Calculated properties

We ran DFT-r2SCAN on Cu₃Os₅Er₈ (P4/mmm) and found that its cell volume V is 308.0 Å³ and its number of formula units Z is 1.

We ran DFT-r2SCAN on CuZnLi₂Fr₂Po₄ (C222) and found that its cell volume V is 679.1 Å³ and its number of atoms in the cell is 20.

When AlGa₂NAs₂ (I4̄m2) is calculated with PET-OMat-S+D3(BJ) (machine-learned potential), the cell volume V is 221.9 Å³ and the number of formula units Z is 2.

We ran PET-OMat-S+D3(BJ) (machine-learned potential) on SbSe₂ (C2/m) and found that its cell volume V (24 atoms) is 626.6 Å³.

When B₂PAs (P4̄m2) is calculated with PET-MAD-S 1.6 (machine-learned potential), the cell volume V (4 atoms) is 50.51 Å³.

When TiBa₂S₄ (Pnma) is calculated with r2SCAN+rVV10, the cell volume V is 763.0 Å³ and the number of formula units Z is 4.

When Rh₂Gd (Fd3̄m) is calculated with RPBE, the cell volume V (Z = 8) is 445.0 Å³.

When Pd₂NiNb₃Ti₆ (Cmmm) is calculated with r2SCAN+rVV10, the cell volume V (24 atoms) is 381.8 Å³.

We ran DFT-r2SCAN on Au₂PdTi (Pmmn) and found that its cell volume V (8 atoms) is 129.3 Å³.

We ran BEEF-vdW on ZnEu₂Ge₂OS₆ (P4̄2₁m) and found that its cell volume V (24 atoms) is 565.2 Å³.

When NiTiSi₂ (P4/mmm) is calculated with DFT-r2SCAN, the cell volume V (4 atoms) is 50.17 Å³.

When Cd₂SiO₄ (Pbam) is calculated with DFT-PBEsol, the cell volume V is 151.9 Å³, the number of formula units Z is 2 and the volume per atom is 10.85 Å³.

When Al3P5N8 (Pmm2) is calculated with rev-vdW-DF2, the cell volume V (16 atoms) is 191.6 Å³.

When NbTaO₅ (Pmn2₁) is calculated with MACE-MPA-0 (machine-learned potential), the cell volume V is 202.2 Å³ and the number of atoms in the cell is 14.

When ilmenite NbLiO₃ is calculated with CHGNet 0.3.0 (machine-learned potential), the cell volume V (hexagonal axes, Z = 6) is 350.8 Å³.

We ran PET-OMat-S (machine-learned potential) on Sc₂C (P3̄m1) and found that its cell volume V is 54.22 Å³ and its number of formula units Z is 1.

We ran PET-OMat-S (machine-learned potential) on Al₉Mo₂Nb (Fmmm) and found that its cell volume V is 741.6 Å³ and its number of formula units Z is 4.

When Cr₄FeCuSe₈ (F4̄3m) is calculated with DFT-r2SCAN, the cell volume V is 1140 Å³, the number of formula units Z is 4 and the volume per atom is 20.36 Å³.

When SnZnCu₂Se₃S (Cm) is calculated with HSE03, the cell volume V (16 atoms) is 362.5 Å³ and the volume per atom is 22.65 Å³.

We ran CHGNet 0.3.0 (machine-learned potential) on Hg5S3SeTe (R3m) and found that its cell volume V (hexagonal axes, 30 atoms) is 878.2 Å³ and its volume per atom is 29.27 Å³.

When 1T-VSe2 (P-3m1) is calculated with r2SCAN+rVV10, the cell volume V (3 atoms) is 61.77 Å³.

When Cu2HgGeSe2Te2 (C2) is calculated with DFT-PBEsol, the cell volume V (16 atoms) is 405.2 Å³.

We ran rVV10 on MoTa₂Se₄Te₂ (P3m1) and found that its cell volume V is 222.4 Å³, its number of formula units Z is 1 and its volume per atom is 24.71 Å³.

We ran r2SCAN+D4 on Bi(HSeO3)(SeO3) (Cmc21) and found that its cell volume V (Z = 4) is 667.6 Å³.

When RuGe (Pm-3m) is calculated with PET-OMAD-S (machine-learned potential), the cell volume V (Z = 1) is 26.91 Å³.

We ran DFT-r2SCAN on tetragonal InTe and found that its cell volume V is 533.5 Å³ and its number of atoms in the cell is 16.

When alpha-MoO₃ is calculated with r2SCAN+rVV10, the cell volume V (Z = 4) is 197.8 Å³ and the volume per atom is 12.36 Å³.

When Fr₂ZnFeC₆N₆ (Fm3̄m) is calculated with DFT-r2SCAN, the cell volume V (Z = 4) is 1116 Å³.

We ran r2SCAN+rVV10 on Ga₂Zn₂MnP₄ (P4̄2₁m) and found that its cell volume V (18 atoms) is 336.6 Å³.

When GaB₂N₂Sb (Fmm2) is calculated with r2SCAN+rVV10, the cell volume V is 330.1 Å³ and the number of formula units Z is 4.

We ran DFT-r2SCAN on La2AuSn (P21/m) and found that its cell volume V is 243.4 Å³ and its number of atoms in the cell is 8.

We ran r2SCAN+SOC on ZrTaC2 (R-3m) and found that its cell volume V (hexagonal axes) is 143.7 Å³ and its number of formula units Z is 3.